Computed values

formula, symmetry, method, result
Au2InSc, "Fm-3m, no. 225", r²SCAN, unit cell volume 305.9 Å³; number of formula units Z 4
Dy2O7Si2, "P-1, no. 2", r²SCAN, volume of the unit cell (44 atoms) 523.2 Å³
AsIn5P4, "I-4m2, no. 119", r²SCAN, volume of the conventional unit cell (20 atoms) 525.2 Å³; volume per atom 26.26 Å³
Ca2OTe, P4/nmm, r²SCAN, volume of the unit cell 183.4 Å³; number of atoms in the cell 8
Ni15Zn12Al2As2, P2/m, r²SCAN, unit-cell volume 371.1 Å³; number of atoms in the cell 31; volume per atom 11.97 Å³
Au2Cs3KP2, "Pm, no. 6", MS1, unit-cell volume 277.3 Å³; number of atoms in the cell 8
GaPt, "P63/mmc, no. 194", OFR2, unit cell volume (4 atoms) 66.53 Å³
NiZr3, "P4/mmm, no. 123", MACE-MPA-0 (machine-learned potential), unit cell volume 79.32 Å³; number of formula units Z 1; volume per atom 19.83 Å³
C4Hf3Zr, "Pm-3m, no. 221", r²SCAN, unit-cell volume (8 atoms) 101.1 Å³
CuHfPt2, "P4/mmm, no. 123", MACE-MPA-0 (machine-learned potential), volume of the unit cell (Z = 1) 62.16 Å³; volume per atom 15.54 Å³
CsCl-type LaSb, -, r2SCAN+rVV10, unit cell volume 61.66 Å³; number of formula units Z 1
C40 MoSi2, -, r2SCAN+D3(BJ), conventional cell volume (Z = 3) 117.9 Å³
Ge7Sn, Pmn21, r²SCAN, volume of the unit cell (16 atoms) 389.2 Å³; volume per atom 24.32 Å³
O2S, "Aea2, no. 41", r2SCAN+D4, cell volume (12 atoms) 209.3 Å³
B2 BePd, "Pm-3m, no. 221", PBE, cell volume V 22.68 Å³; number of atoms in the cell 2; volume per atom 11.34 Å³
hcp Hf, "P63/mmc, no. 194", PBE, cell volume V 44.89 Å³; number of atoms in the cell 2
In2P4SnZn, "I-42m, no. 121", HSE06+D3, unit cell volume (Z = 2) 373.0 Å³
As2CuO4, "P42/mbc, no. 135", HSE06+D3, volume of the unit cell 402.9 Å³; number of atoms in the cell 28
AlAs2B, "Cm, no. 8", PET-OMAD-S (machine-learned potential), conventional cell volume 286.0 Å³; number of formula units Z 4
Fe2Ir9Rh, "P4/mmm, no. 123", r²SCAN, cell volume (12 atoms) 166.7 Å³; volume per atom 13.89 Å³
AsBr2SbSr4, "P2/m, no. 10", optB88-vdW, unit cell volume (Z = 1) 278.3 Å³
HfKNaO3, "C2/c, no. 15", r²SCAN, conventional cell volume 382.8 Å³; number of formula units Z 4
C6Cr5Nb, "Pmmm, no. 47", PET-OMat-S (machine-learned potential), cell volume V (12 atoms) 108.9 Å³
CuTlF4, R-3m, SevenNet-0 (machine-learned potential), unit cell volume (hexagonal axes) 244.8 Å³; number of atoms in the cell 18; volume per atom 13.60 Å³
Al3Mo6N12Ti, "P312, no. 149", r²SCAN, conventional cell volume 215.4 Å³; number of atoms in the cell 22
AlAs2Ga2Sb, "Pmn21, no. 31", PET-OMAD-S (machine-learned potential), volume of the conventional unit cell 295.2 Å³; number of atoms in the cell 12
AgAuBi2In6, "P4mm, no. 99", r²SCAN, unit cell volume 270.6 Å³; number of formula units Z 1; volume per atom 27.06 Å³
AgAu2Sb, "P4/mmm, no. 123", MS0, cell volume 74.63 Å³; number of atoms in the cell 4
zinc-blende NSc, -, revTPSS, unit cell volume 117.7 Å³; number of formula units Z 4; volume per atom 14.71 Å³
Sr7V2O10, I4/mmm, r2SCAN+U, unit cell volume (Z = 2) 590.1 Å³
Al3Ni3YZr2, "Amm2, no. 38", PET-OMat-S (machine-learned potential), unit cell volume 300.3 Å³; number of formula units Z 2
Cs2S4Ti, "C2221, no. 20", r2SCAN+rVV10, volume of the unit cell 796.0 Å³; number of formula units Z 4